Crystal; Symmetry; Case; Method; Remark; Result
Y4MgAg2Zn; R-3m; (10-11) surface, ending in half a plane of Mg over Y; r2SCAN; -; surface energy per unit area 1.2 J/m^2
Ti2Pt3Cu4; C2/m; -; r2SCAN; -; volume per atom 14 Å3/atom
Rh3Zn8; C2/m; -; r2SCAN; -; "nearest-neighbour bond length d(Rh–Zn) 2.57 Å; Zn–Zn nearest-neighbor distance 2.60 Å"
LuInV2O8; I-4m2; -; r2SCAN+rVV10; -; formation energy from the elements -2.8 eV per atom
Ca2Y4Sb3N2; I4/mmm; -; r2SCAN+rVV10; -; D(EF) 0.25 per eV per atom
Mg2ZnSnF8; Cmmm; -; r2SCAN; -; static dielectric constant κ 13
TiHg; P4/mmm; -; optB86b-vdW; -; calculated band gap 0.0 eV
Ti4GeSi3; P21/m; at 300 K; r2SCAN; "metallic, and in good metals electrons carry most of the heat; the lattice part leaves out scattering by electrons, so may be too high"; "Wiedemann–Franz estimate of κe at T = 300 K 29 W m-1 K-1; κ_lat (a axis) 19 W m-1 K-1; lattice thermal conductivity along the b axis 19 W m-1 K-1; c-axis lattice thermal conductivity 14 W m-1 K-1"